DFT results

At the HSE06+SOC level, ordered Bi2Se2.5S0.5 in C2/m shows a relaxation-time-normalized electrical conductivity of the undoped crystal at 300 K of 0.68 ×10¹⁸ per Ω m s, a relaxation-time-normalized electrical conductivity of the undoped crystal at 600 K of 3.4 ×10¹⁸ per Ω m s and a relaxation-time-normalized electrical conductivity of the undoped crystal at 900 K of 8.0 ×10¹⁸ per Ω m s. According to DFT-HSE06, an O_i⁰ center in Sr2Sc2O5 (strontium scandium oxide) in C2/m (36-atom simulation cell) has a maximum host-atom displacement of 0.311 Å. At the DFT-r2SCAN level, a random substitutional alloy of GdAlxSc1−xO3 (x = 0.125) in Pnma shows a mixing enthalpy ΔH_mix of 11.0 meV atom⁻¹, an enthalpic interaction parameter of 0.505 eV per shared site, a net spin moment ms of 0.00 μ_B/atom, a theoretical density of 6.72 g/cm3 and an excess volume relative to Vegard's law of 0.2 %. At the r²SCAN+SOC level, conduction electrons in caesium hexafluoroarsenate (CsAsF6) in R-3 shows a thermopower S with 1e+18 carriers/cm³ at 600 K of -569 uV/K, a thermopower S with 1e+19 carriers/cm³ at 600 K of -372 uV/K, a thermopower S with 1e+20 carriers/cm³ at 600 K of -185 uV/K and a thermopower S with 1e+21 carriers/cm³ at 600 K of -53 uV/K. At the DFT-r2SCAN level, intermetallic Mn3Co in Cmcm shows a maximum local magnetic moment of 3.59 μ_B, a μ_0M_s of 1.01 T, a modulus of the electron spin polarization P(EF) of 6 % and a min(E_non-FM) − EFM of -245 meV per magnetic atom. According to r²SCAN and r²SCAN+rVV10, Sr3P4 (strontium phosphide) in Fdd2 (remark: signs depend on the cell's orientation) has an EO coefficient r23 of -1.14 pm/V, an EO coefficient r51 of 1.07 pm/V, an EO coefficient r13 of 0.65 pm/V, an EO coefficient r33 of 0.37 pm/V and an EO coefficient r42 of 0.07 pm/V. At the r²SCAN+U level, CaBi2NiO6 (calcium bismuth nickel oxide) in P21/c shows a main component Vzz of the EFG tensor at Ca of -3.53 ×10²¹ V/m², an electric field gradient asymmetry η at the calcium nucleus of 0.65, a size of the Ca NMR quadrupolar coupling CQ of 3.48 MHz, a highest Ca NQR frequency of 0.712 MHz, a main component Vzz of the EFG tensor at Bi of -30.6 ×10²¹ V/m² and an electric field gradient asymmetry η at the bismuth nucleus of 0.51. According to r²SCAN+SOC, ordered HgTe0.25S0.75 in Pmn21 (remark: The undoped crystal's own electrons and holes change the coefficient by 10 μV/K or more up to 10¹⁹ per cm³ at 300 K, up to 10²⁰ at 600 K and up to 10²⁰ at 900 K, and the second set's often at heavier doping and lower temperature too. Those values, of which some even have their sign reversed, hang on the gap, and on giving electrons and holes the same relaxation time. r2SCAN usually makes a gap too narrow) has an undoped electrical conductivity over relaxation time along the c axis at 300 K of 0.56 ×10¹⁸ per Ω m s, an undoped electrical conductivity over relaxation time along the c axis at 600 K of 1.7 ×10¹⁸ per Ω m s and an undoped electrical conductivity over relaxation time along the c axis at 900 K of 3.2 ×10¹⁸ per Ω m s. At the DFT-r2SCAN level, Y2RuGe2 in C2/m shows an average Bader volume per Y atom of 16.4 Å3, an average Bader volume per Ru atom of 22.5 Å3 and an average Bader volume per Ge atom of 23.9 Å3. According to DFT-r2SCAN, intermetallic Y2Au4ZnGa3 in P-4m2 has an average Bader volume per Y atom of 16.7 Å3, an average Bader volume per Au atom of 25.3 Å3, an average Bader volume per Zn atom of 14.4 Å3 and an average Bader volume per Ga atom of 15.4 Å3. According to MS0, intermetallic NbTaV in Imma has a formation energy from the elements of 0.04 eV per atom. At the DFT-PBEsol level, Sr2HfO4 (strontium hafnium oxide) in Pbam (+3% isotropic strain within the (001) plane) shows a lowest q = 0 optical phonon frequency ν_opt (minus sign if imaginary) of 58.63 1/cm.